We ran r2SCAN on MgPdGa (P21/c) and found that its cell volume (Z = 4) is 206.5 Å³.

When Pb2ZrSnO6 (Amm2) is calculated with PBEsol, the unit cell volume is 282.9 Å³ and the number of formula units Z is 2.

When Ni5CuIn4 (P4/mmm) is calculated with PBEsol, the conventional cell volume is 140.8 Å³ and the number of atoms in the cell is 10.

We ran r2SCAN on ScSbTe3 (Pnma) and found that its cell volume is 673.9 Å³ and its number of formula units Z is 4.

We ran PBE on rutile VO2 (P42/mnm) and found that its volume of the unit cell (6 atoms) is 59.38 Å³.

We ran r2SCAN on Sc2FeRh4SiB2 (P4/mbm) and found that its volume of the conventional unit cell is 246.6 Å³ and its number of atoms in the cell is 20.

When K4CdAsP (R3m) is calculated with PET-OMat-S (machine-learned potential), the unit cell volume (hexagonal axes, Z = 3) is 801.5 Å³.

We ran r2SCAN on W2Si (I4/mcm) and found that its conventional cell volume is 172.7 Å³ and its number of atoms in the cell is 12.